Computed values

compound	symmetry	theory	lowest optical phonon at the zone centre (negative if imaginary) [cm⁻¹]
GaAl3BAs5	R3m, no. 160	DFT-r2SCAN	50.70
NaYSSe	R3m, no. 160	PET-OMAD-S+D3(BJ) (machine-learned potential)	136.5
Ta2IrCo3Ni2	Cmmm, no. 65	DFT-PBEsol	120.8
KRbCaZn2Se4	Cm, no. 8	SevenNet-l3i5+D3(BJ) (machine-learned potential)	57.09